First-principles data

Calculations on holes in wurtzite-stannite Cu2HgGeS4 [Pmn21] with HSE06+SOC yield a maximum PF/τ at 300 K of 10 ×10¹⁰ W/(m K² s), a maximum PF/τ at 600 K of 29 ×10¹⁰ W/(m K² s) and a maximum PF/τ at 900 K of 46 ×10¹⁰ W/(m K² s).
With HSE06+SOC, we obtain for free carriers (electrons) in F3 In1 Sn1 [Cm] a maximum PF/τ at 300 K of 20 ×10¹⁰ W/(m K² s), a maximum PF/τ at 600 K of 51 ×10¹⁰ W/(m K² s) and a maximum PF/τ at 900 K of 80 ×10¹⁰ W/(m K² s).
Calculations on free carriers (electrons) in Al1 Cs1 H4 [Pnma] with HSE06+SOC yield a maximum PF/τ at 300 K of 21 ×10¹⁰ W/(m K² s), a maximum PF/τ at 600 K of 36 ×10¹⁰ W/(m K² s) and a maximum PF/τ at 900 K of 43 ×10¹⁰ W/(m K² s).
With r2SCAN+SOC, we obtain for electrons in tetragonal zircon BiVO4 [I41/amd] a maximum PF/τ at 300 K of 24 ×10¹⁰ W/(m K² s), a maximum PF/τ at 600 K of 40 ×10¹⁰ W/(m K² s) and a maximum PF/τ at 900 K of 47 ×10¹⁰ W/(m K² s).
Calculations on free carriers (electrons) in Cu4 In1 Y1 [F4̄3m] with HSE06+SOC yield a maximum PF/τ at 300 K of 3.3 ×10¹⁰ W/(m K² s), a maximum PF/τ at 600 K of 14 ×10¹⁰ W/(m K² s) and a maximum PF/τ at 900 K of 36 ×10¹⁰ W/(m K² s).
With HSE06+SOC, we obtain for free carriers (electrons) in La2 O5 Pd2 [P4₂/m] a highest power factor normalised by the relaxation time at 300 K with a Seebeck coefficient of magnitude no less than 100 microvolts per K of 8.3 ×10¹⁰ W/(m K² s).
Calculations on electrons in HgF2 [Fm-3m] with HSE06+SOC yield a maximum PF/τ at 300 K of 2.4 ×10¹⁰ W/(m K² s), a maximum PF/τ at 600 K of 6.8 ×10¹⁰ W/(m K² s) and a maximum PF/τ at 900 K of 12 ×10¹⁰ W/(m K² s).
With r2SCAN+SOC, we obtain for free carriers (electrons) in stannite Cu₂HgSnSe₄ [I4̄2m] (remark: The undoped crystal's own electrons and holes change the coefficient by 10 μV/K or more up to 10¹⁸ per cm³ at 300 K, up to 10¹⁹ at 600 K and up to 10²⁰ at 900 K, and the second set's often at heavier doping and lower temperature too. Those values hang on the gap, and on giving electrons and holes the same relaxation time. r2SCAN can close a real gap) a maximum PF/τ at 300 K of 3.6 ×10¹⁰ W/(m K² s), a maximum PF/τ at 600 K of 12 ×10¹⁰ W/(m K² s) and a maximum PF/τ at 900 K of 22 ×10¹⁰ W/(m K² s).
With r2SCAN+SOC, we obtain for free carriers (electrons) in F2 La2 O7 Ta2 [C2/m] a maximum PF/τ at 300 K of 14 ×10¹⁰ W/(m K² s), a maximum PF/τ at 600 K of 24 ×10¹⁰ W/(m K² s) and a maximum PF/τ at 900 K of 31 ×10¹⁰ W/(m K² s).
With r2SCAN+SOC, we obtain for free carriers (electrons) in C2 Cs2 Pt1 [P3̄m1] (remark: The undoped crystal's own electrons and holes change the coefficient by 10 μV/K or more up to 10¹⁸ per cm³ at 900 K, and the second set's often at heavier doping and lower temperature too. Those values hang on the gap, and on giving electrons and holes the same relaxation time. r2SCAN usually makes a gap too narrow. HSE06 gives these bands a gap of 1.53 eV) a maximum PF/τ at 300 K of 17 ×10¹⁰ W/(m K² s), a maximum PF/τ at 600 K of 42 ×10¹⁰ W/(m K² s) and a maximum PF/τ at 900 K of 65 ×10¹⁰ W/(m K² s).
Calculations on free carriers (electrons) in Al1 K2 Li1 P2 [Ibam] with HSE06+SOC yield a maximum PF/τ at 300 K of 13 ×10¹⁰ W/(m K² s), a maximum PF/τ at 600 K of 34 ×10¹⁰ W/(m K² s) and a maximum PF/τ at 900 K of 54 ×10¹⁰ W/(m K² s).
Calculations on free carriers (electrons) in Al4 Ga1 Sb5 [Imm2] with HSE06+SOC yield a maximum PF/τ at 300 K of 19 ×10¹⁰ W/(m K² s), a maximum PF/τ at 600 K of 58 ×10¹⁰ W/(m K² s) and a maximum PF/τ at 900 K of 98 ×10¹⁰ W/(m K² s).